We ran r2SCAN on CoPt2Cu (P4/mmm) and found that its compression modulus is 223 GPa.